Calculated properties

BeSrSbH [P3m1], +3% uniaxial strain along [0001], other dimensions held; HSE; wavenumber of the lowest-lying optical phonon at the Brillouin zone centre (negative if imaginary) 113.7 1/cm
Sc$_{2}$SbS [R$\bar{3}$m]; r²SCAN; wavenumber of the lowest-lying optical phonon at the Brillouin zone centre (negative if imaginary) 169.4 1/cm; ab-plane electron-phonon resistivity at 300 K 34.61 micro-ohm cm; ρ$_{ph}$(300 K) along c 60.01 micro-ohm cm; electron-phonon coupling strength λ 0.460; average distance an electron travels between collisions at 300 K 4.484 nm
LaSc2Zn [P4mm]; HSE; wavenumber of the lowest-lying optical phonon at the Brillouin zone centre (negative if imaginary) 82.59 1/cm
SiH$_{8}$ [I$\bar{4}$m2]; r²SCAN+D3(BJ); wavenumber of the lowest-lying optical phonon at the Brillouin zone centre (negative if imaginary) 62.51 1/cm
In3P2Sb [I-4m2], at 3 GPa; r²SCAN; wavenumber of the lowest-lying optical phonon at the Brillouin zone centre (negative if imaginary) 42.29 1/cm; orientation-averaged phonon thermal conductivity at 300 K 14.05 W/mK; κ$_{L}$ (⊥ c, 300 K) 16.46 W/mK; isotopically pure lattice thermal conductivity κ$_{pure}$ at 300 K, averaged over x, y and z 14.11 W/mK
Cs$_{2}$SICl$_{3}$Br$_{2}$ [Fmm2]; GGA-PBEsol; wavenumber of the lowest-lying optical phonon at the Brillouin zone centre (negative if imaginary) 25.72 1/cm; average electronic part of the relative permittivity 4.547; directionally averaged long-wavelength refractive index 2.132
TaPt2 [Cmcm], +0.75% uniaxial strain along [100]; HSE; wavenumber of the lowest-lying optical phonon at the Brillouin zone centre (negative if imaginary) 48.33 1/cm
ordered Sr$_{0.25}$Ba$_{0.75}$S [Cmmm]; MACE-MPA-0 (machine-learned potential); wavenumber of the lowest-lying optical phonon at the Brillouin zone centre (negative if imaginary) 67.01 1/cm
TiHfN$_{2}$O [I4mm]; GGA-PBEsol; wavenumber of the lowest-lying optical phonon at the Brillouin zone centre (negative if imaginary) 174.1 1/cm
stannite Cu2HgGeS4 [I-42m], -0.75% uniaxial strain along [110]; r²SCAN; wavenumber of the lowest-lying optical phonon at the Brillouin zone centre (negative if imaginary) 43.93 1/cm
MoO3-II [P21/m]; optB88-vdW; wavenumber of the lowest-lying optical phonon at the Brillouin zone centre (negative if imaginary) 97.15 1/cm
VTiGe [I4/mmm], +1% uniaxial strain along [100], other dimensions held; MACE-MPA-0 (machine-learned potential); wavenumber of the lowest-lying optical phonon at the Brillouin zone centre (negative if imaginary) 125.5 1/cm